DFT results

NiVBr6 in P-31m by DFT-HSE06 -> maximum absolute local magnetic moment on Ni (atomic-sphere integration) 1.62 Bohr magnetons, maximum absolute local magnetic moment on V (atomic-sphere integration) 1.08 Bohr magnetons
ZnSc2HfO6 in R-3 by DFT-HSE06 -> calculated lowest direct bandgap 6.228 eV
La2Zn2O5 in Pnma, N_O center, 4c position, (x, y, z) = (0.4, 0.25, 0.88) by DFT-HSE06 (remark: further charges may be stable) -> (0/-1) CTL above the VBM 0.36 eV, (0/-1) CTL below the CBM 3.04 eV
copper(II) sulfate in C2/c by DFT-r2SCAN -> electron band mass 21.00 m_0
Ti2Sn2Te3SSe4 in P1 by DFT-HSE06 -> calculated bandgap energy 0.93 eV
zinc-blende MgSe in F-43m, +3% biaxial strain in the (001) plane by r²SCAN+D3(BJ) -> lowest q = 0 optical phonon frequency ν_opt (minus sign if imaginary) 261.9 cm⁻¹, ⟨ε∞⟩ 4.263, directionally averaged long-wavelength refractive index 2.065, extraordinary minus ordinary refractive index -0.013; vs measured: unstrained MgSe (halite type, Fm-3m): refractive index 2.48 (at 589 nm); unstrained MgSe (rock-salt, Fm-3m): electronic permittivity 5.95
Zn2HgAsI3 in Pm, +2.4% (010) biaxial strain by DFT-HSE06 -> lattice parameter along the a axis 7.399 Å, b-axis lattice constant 4.453 Å, unit-cell edge length c 7.889 Å, theoretical density 5.028 g cm⁻³, mean distance to the closest neighbouring atom 2.572 Å, minimum first-shell distance around Hg 2.509 Å
CsGa2PaBr8 in P-1 by r²SCAN+rVV10 -> Ga quadrupolar coupling magnitude 34.8 MHz, Ga NQR frequency ν_NQR (highest line) 18.8 MHz, principal EFG component Vzz at the Pa site -12.4 ×10²¹ V/m², asymmetry parameter of the electric field gradient at Pa 0.51